Simulation summary

Crystal, Space group, Case, Functional, Remark, Result
Al2GeSe, I-42d, "(110) surface, 4.1 Å film", r²SCAN, -, surface energy γ 0.59 J/m²
Sc₂In₂Al₂GaN₇, Cm, -, HSE, -, crystallographic density Dx 6.031 g/cm^3; average nearest-neighbour interatomic distance 2.085 angstrom; a-axis lattice constant 9.848 angstrom; b lattice parameter 4.446 angstrom; length of lattice vector c 6.879 angstrom; lattice angle β of the conventional cell 98.25 deg
RuAl/AlGaSb₂ (001), -, -, r2SCAN with HSE06 band edges, this method failed a lab check: a barrier's change between two contacts on one III–V crystal; this method failed a lab check: a barrier's change between two nitrides or other such compounds on Si or Ge, n-SBH 0.59 eV; p-SBH 0.26 eV
Ba2HgO2Br2, C2/m, -1.2% uniaxial strain along [001], GGA-PBEsol, -, atomic volume 25.4 Å3/atom
YB₄, P4/mbm, "neutral missing boron atom (v_B), under B-rich conditions, 8j site with fractional coordinates 0.04, 0.18, 0.5", r²SCAN, -, defect formation energy without geometry optimisation 3.27 eV
MgMnGeO₄, Pnma, -, r2SCAN+U, -, net magnetization 0.00 μ_B/atom
MoPt2-type WPt₂, -, at 4 GPa, HISS, -, atomic volume 14.7 Å3/atom
Ca₂Al₃O₅(OH)₃, Cmce, -, HSE, -, calculated Eg 6.34 eV
Sc₄Cr₂In₃C₃, C2/c, -, r²SCAN, -, "ωp 3.14 eV; square root of the mean-square Fermi velocity 4.40 ×10⁵ m/s; ρ0 × λ 26.1 ×10⁻¹⁶ Ω m²; ωp,min 0.81 eV; plasma frequency along the direction where it is highest 3.81 eV; resistivity × MFP along the best axis 18.2 ×10⁻¹⁶ Ω m²"
SrCa₄La, P4/mmm, -, r²SCAN, -, real part of the dielectric function at 633 nm -8.5; imaginary part of the dielectric constant at a wavelength of 633 nm 7.2
AuIn₃Sn₂S₈, R3m, -, r²SCAN, -, atomic volume 23.6 Å3/atom
Yb₃Cu₆Sn₅, Immm, -, r²SCAN, -, real part of the dielectric function at 633 nm -3.2; imaginary part of the dielectric constant at a wavelength of 633 nm 19
Y2ScGe2, Immm, -, r²SCAN, -, principal EFG component Vzz at the Ge site 10.1 ×10²¹ V/m²; Ge quadrupolar asymmetry parameter ηQ 0.91; magnitude of CQ(Ge) 48.0 MHz; highest nuclear quadrupole resonance frequency of germanium 7.43 MHz
Al7InO12, Pm, -, DFT-LDA, -, reciprocal of the direction-averaged inverse hole effective mass 3.253 m₀
Ca₃YV₄O₁₂(010) surface, Pm, "Ca₂O₂-terminated, with 2 O beneath and, on the other side, terminated by 2 O, with 2 V beneath", r²SCAN, -, avg. surface energy γs 1.30 J/m²; average isotropic surface stress (positive = tensile) 1.2 N/m
CaS2O7, P-1, -, r²SCAN, -, effective mass of holes at 17° to the a-axis 16 m₀; hole effective mass along a direction 3° from [111̄] 23 m₀